Simulation summary

AlBiSr₂O₆ (Fm3̄m) by DFT-r2SCAN -> highest NQR line (O) 1.88 MHz
PtRu (P4/mmm) by BEEF-vdW -> density of states within about 0.4 eV of the Fermi level 1.451 states/eV per atom
AgRb₅As₂ (R3̄m) by DFT-PBEsol -> elastic Debye temperature 131.7 K
CoV₅P₆O₂₄ (P1) by r2SCAN+U -> volume 12 Å³ per atom
CsCl-type thallium monoiodide by AM05 -> theoretical least direct gap 1.95 eV [lab value: TlI (Cmcm): band gap = 2.8 eV]
Pb₃Ag₃Eu₂Ca (P6̄m2), recoil-free γ-ray resonance absorption by europium-151 by DFT-r2SCAN -> isomer shift against EuF3 (Eu) -9.8 mm/s, quadrupole coupling (Eu) 1.42 mm/s, field gradient Vzz (Eu) 1.13 ×10²¹ V/m², field gradient's asymmetry (Eu) 0.01
NbTlOBr₄ (C2), at 300 kelvin by r2SCAN+rVV10 -> lattice thermal conductivity (b) 2.1 W/(m K)
AlAu₂Ca₂ (C2/c) by DFT-r2SCAN -> permittivity at 633 nm (ε1) -12, permittivity at 633 nm (ε2) 11
TiInK₂I₆ (P1) by r2SCAN+U+rVV10 -> largest spin moment within a sphere 0.99 μB
Sc3GaO6 (R-3) by DFT-r2SCAN -> mean electron effective mass 3.70 electron masses
NiSi₂/Si (111) stack by DFT-r2SCAN -> interface energy 0.35 J/m²
Ni₃LiSi (Cmcm) by DFT-r2SCAN -> reflectance (450 nm) 47 %, reflectance (550 nm) 54 %, reflectance (633 nm) 57 %, reflectance (650 nm) 58 %
FeAt₂ (Ibam) by r2SCAN+rVV10 -> mean Bader basin volume (Fe) 15.7 Å³, mean Bader basin volume (At) 49.3 Å³
GaScCu₂O₄ (P3̄m1) by r2SCAN+SOC (remark: The undoped crystal's own electrons and holes change the coefficient by 10 μV/K or more up to 10¹⁸ per cm³ at 900 K, and the second set's often at heavier doping and lower temperature too. Those values hang on the gap, and on giving electrons and holes the same relaxation time. r2SCAN usually makes a gap too narrow. HSE06 gives these bands a gap of 2.50 eV) -> undoped Seebeck coefficient (a, 900 K) -382 μV/K, undoped Seebeck coefficient (c, 900 K) -670 μV/K
Au₄MnHf (C2/m) by DFT-r2SCAN -> sizes of spin moments (with spin-orbit coupling, Mn) 4.28 μB, net spin moment (with spin-orbit coupling) 4.44 μB per formula unit
GaZrRu₂ (Fm3̄m) by DFT-r2SCAN -> states at the Fermi level per eV per atom of its element (Ru 4d) 1.21, states at the Fermi level per eV per atom of its element (Zr 4d) 0.41, states at the Fermi level per eV per atom of its element (Ga 4s) 0.16, states at the Fermi level per eV per atom of its element (Ga 4p) 0.35
α-quartz silicon(IV) oxide (P3₂21), potassium at an interstitial site by DFT-r2SCAN (remark: the host may rearrange around K_i(-1)) -> metastable transition level above valence band (0/-1) 4.91 eV
BaCuAuGe2 (I-4m2) by DFT-r2SCAN -> formation energy -0.4 eV per atom
4H-SiC (P63mc), interstitial C next to interstitial N by DFT-r2SCAN -> metastable transition level above valence band (+1/0) 2.35 eV, metastable transition level above valence band (0/-1) 2.16 eV
Mo₂Nb (I4/mmm) by DFT-r2SCAN -> interband ε2 (3 eV) 22, interband ε2 (5 eV) 20
CdMg₂TeSe₂ (Cmc2₁), electron carriers by r2SCAN+SOC -> highest power factor over relaxation time (300 K) 1.8 ×10¹⁰ W/(m K² s), highest power factor over relaxation time (600 K) 4.8 ×10¹⁰ W/(m K² s), highest power factor over relaxation time (900 K) 8.5 ×10¹⁰ W/(m K² s)
BaAg2BiSb (P4/nmm) by r2SCAN+rVV10 -> electrons per atom (filled shells, Ba 5p) 6.0, band centre from the Fermi level (filled shells, Ba 5p) -13.85 eV, electrons per atom (filled shells, Ag 4d) 9.8, band centre from the Fermi level (filled shells, Ag 4d) -4.88 eV, electrons per atom (filled shells, Bi 6s) 1.9, band centre from the Fermi level (filled shells, Bi 6s) -10.95 eV
Mo₂SrBaO₈ (I4̄m2) by DFT-r2SCAN -> highest polar longitudinal frequency 933 cm-1
amorphous HfAl2O5, Ru on Al's site, mean over sites by DFT-HSE06 (remark: this method missed its lab check; a learned potential made the glass) -> vertical level above valence band (charge -1 to 0) 2.27 eV, vertical level below conduction band (charge -1 to 0) 3.46 eV